formula; space group; system; theory; result
ZnPd₂; Pnma; neutral Pd monovacancy; DFT-r2SCAN; change of the net moment by a vacancy 0.00 μB
Si(111)–ScZn interface; -; -; DFT-r2SCAN; interface energy 0.03 J/m²